PBEsol+DMFT at 600 K gives MnNb₁₂O₁₁ (I4/mmm) (double counting: following, bands: pbesol, kelvin: 600) a spectral weight on magnetic ions normalised to the total at the poorer edge of the DMFT energy gap, assigned 0 if there is no gap or a broad band sets it of 0.00 %. DFT-r2SCAN gives Co5O8 (F-43m) a ΔEf of -1.22 eV/atom. PBEsol+DMFT at 600 K with a fixed double counting gives Nb₃Ni₃C (Fd3̄m) a spectral weight on magnetic ions normalised to the total at the poorer edge of the DMFT energy gap, assigned 0 if there is no gap or a broad band sets it of 0.00 %. DFT-r2SCAN gives Ti₂RuNi₂Al₅ (P4/mmm) a mean atomic volume of 13.9 Å^3/atom. DFT-HSE06 predicts that K₃Co₂Cl₂F₅ (Imm2) has a magnitude of the largest Co magnetic moment within atomic spheres of 2.62 Bohr magnetons. DFT-r2SCAN gives CuInSeS (Cc) (absolute temperature 300 K) a force from third-order IFCs as % of that from second-order IFCs at classical thermal displacements of 23, a four-phonon scattering as a percentage of all scattering of heat-carrying phonons of 17 and a tunnelling contribution as a percentage of thermal conductivity of 1. DFT-PBEsol predicts that Sr₃Ca₃SnS₈ (R3̄m) (+3% strain applied along the [112̄0] axis) has a lowest optical phonon frequency at Γ (imaginary shown as negative) of 73.32 cm^-1. G0W0 with spin-orbit coupling predicts that orthorhombic perovskite yttrium scandate has a theoretical band gap of 7.12 eV. Experiment gives YScO3 (phase not stated) a band gap of 5.8 eV (film, co-sputtered on Ge). DFT-HSE06 predicts that Sb substituting for Si at the SiO₂/4H-SiC(0001) interface (at a coverage of 1.74 × 10¹⁴ atoms cm⁻²) (remark: includes band bending; an idealized interface; this method failed its lab check) has an upward shift of the SiO₂ band edges relative to those of SiC caused by the dopant of 0.15 eV. DFT-r2SCAN predicts that the O_P–O_P center in indium phosphide has a pair binding energy (positive = bound) for O_P¹⁺ + O_P¹⁺ -> (O_P-O_P)²⁺ of -0.20 eV and a pair binding energy (positive = bound) for O_P⁰ + O_P⁰ -> (O_P-O_P)⁰ of 0.77 eV. DFT-r2SCAN predicts that LaRuGe (I4/mmm) has a shear modulus G of 39.1 GPa, a Young's modulus E of 98.3 GPa, a lateral contraction ratio ν of 0.26, a theoretical density of 7.71 g/cm^3, a bulk modulus of elasticity of 61.3 GPa and an A^U of 2.6. r²SCAN+rVV10 gives C2/m ZnV2O6(10-1) on P-62m CaAgAs(10-10) a work of separation W_sep of 1.17 J m-2, a shortest film–substrate distance of 1.85 Å and an interface dipole of 1.93 eV.